ordered CoAs0.5P0.5 (Pmn2_1) / r²SCAN / 11 component of the elastic stiffness tensor in Voigt notation 299 GPa / 12 component of the elastic stiffness tensor in Voigt notation 131 GPa / 13 component of the elastic stiffness tensor in Voigt notation 117 GPa / 22 component of the elastic stiffness tensor in Voigt notation 316 GPa / 23 component of the elastic stiffness tensor in Voigt notation 121 GPa / 33 component of the elastic stiffness tensor in Voigt notation 271 GPa
Ag2Zn2TeO6 (C2/m) / r²SCAN / 11 component of the elastic stiffness tensor in Voigt notation 164 GPa / 12 component of the elastic stiffness tensor in Voigt notation 74.5 GPa / 13 component of the elastic stiffness tensor in Voigt notation 15.8 GPa / 22 component of the elastic stiffness tensor in Voigt notation 182 GPa / 23 component of the elastic stiffness tensor in Voigt notation 38.6 GPa / 33 component of the elastic stiffness tensor in Voigt notation 206 GPa
Ta3S2 (I4/mmm) / r2SCAN+rVV10 / 11 component of the elastic stiffness tensor in Voigt notation 345 GPa / 12 component of the elastic stiffness tensor in Voigt notation 109 GPa / 13 component of the elastic stiffness tensor in Voigt notation 21.8 GPa / 33 component of the elastic stiffness tensor in Voigt notation 50.5 GPa / 44 component of the elastic stiffness tensor in Voigt notation 33.8 GPa / 66 component of the elastic stiffness tensor in Voigt notation 138 GPa
Mn6Ga29 (P-1) / r²SCAN / 11 component of the elastic stiffness tensor in Voigt notation 152 GPa / 12 component of the elastic stiffness tensor in Voigt notation 45.6 GPa / 13 component of the elastic stiffness tensor in Voigt notation 39.0 GPa / 22 component of the elastic stiffness tensor in Voigt notation 130 GPa / 23 component of the elastic stiffness tensor in Voigt notation 46.1 GPa / 33 component of the elastic stiffness tensor in Voigt notation 152 GPa